zinc-blende CdS in F-43m by SevenNet-l3i5 (machine-learned potential) => unit cell volume 209.7 Å³, number of formula units Z 4
MgZn3O4 in Amm2 by MACE-MPA-0 (machine-learned potential) => unit cell volume 197.7 Å³, number of formula units Z 2
CuAuZnSiSe4 in I-4, tetragonal by BEEF-vdW => unit cell volume 381.1 Å³, number of formula units Z 2
MnP-type ZrTe in Pnma, orthorhombic by r2SCAN => unit cell volume 198.9 Å³, number of formula units Z 4
NiCuSn2 in Pmma, orthorhombic by r2SCAN => unit cell volume 145.2 Å³, number of formula units Z 2
Ti5MoRu4 in P4/mmm by MACE-MPA-0 (machine-learned potential) => unit cell volume (10 atoms) 148.2 Å³
BiCrGeO5 in Pbam, orthorhombic by r2SCAN+U => unit cell volume 373.8 Å³, number of formula units Z 4
Mg2Hg2Zn3S7 in Cm by MACE-MPA-0 (machine-learned potential) => unit cell volume (28 atoms) 640.2 Å³
Ru3Se4 in R-3m by rev-vdW-DF2 => unit cell volume (hexagonal axes) 396.6 Å³, number of formula units Z 3
PdSi3P2 in P1, triclinic by HISS => unit cell volume (Z = 2) 201.9 Å³
YCo2Ni2Sn in Cmmm by LDA => unit cell volume 170.7 Å³, number of atoms in the cell 12
SrC2N2S2 in C2/c by PBEsol => unit cell volume 518.1 Å³, number of atoms in the cell 28
TiPt5Si in I4/mmm, tetragonal by r2SCAN => unit cell volume (Z = 4) 426.2 Å³
L21 ZrRu2Sn by WC => unit cell volume 263.0 Å³, number of atoms in the cell 16
Ta2HfC3 in Immm by r2SCAN => unit cell volume 138.0 Å³, number of atoms in the cell 12, volume per atom 11.50 Å³
K2Rh2Zn4As5 in I4/mmm, tetragonal by r2SCAN => unit cell volume 559.3 Å³, number of formula units Z 2
FrFeF3 in C2/m, monoclinic by r2SCAN+U => unit cell volume (30 atoms) 534.6 Å³
Nb3Ge in P42/n, tetragonal by r2SCAN => unit cell volume 559.7 Å³, number of formula units Z 8
Cu3VSe3S in R3m, rhombohedral by PBEsol => unit cell volume (hexagonal axes, Z = 3) 490.0 Å³
Sc3GaAs4 in P3m1 by PBEsol => unit cell volume (Z = 1) 194.6 Å³
Fe3VO6 in C2/m, monoclinic by r2SCAN+U => unit cell volume 877.6 Å³, number of atoms in the cell 80
matlockite-type BaFCl in P4/nmm by LDA => unit cell volume (Z = 2) 130.6 Å³, volume per atom 21.76 Å³
InGaSSe in R3m, rhombohedral by r2SCAN+D4 => unit cell volume (hexagonal axes) 303.8 Å³, number of formula units Z 3, volume per atom 25.32 Å³
MgSn in P-6m2, hexagonal by PBEsol => unit cell volume (Z = 1) 47.51 Å³